Computed values

Calculations on HfPt₄S₁₀ (space group #12) with r²SCAN+rVV10 yield a cell volume V (Z = 2) of 600.1 Å³.

With SevenNet-0 (machine-learned potential), we obtain for Cu3In2AlO6 (space group C2/m) a conventional cell volume of 308.5 Å³ and a number of atoms in the cell of 24.

Calculations on LaPd₆Bi (space group #123) with MACE-MPA-0 (machine-learned potential) yield a unit cell volume (Z = 1) of 147.2 Å³.

With DFT-PBE, we obtain for B2 YAu (space group #221) a unit cell volume (Z = 1) of 46.79 Å³.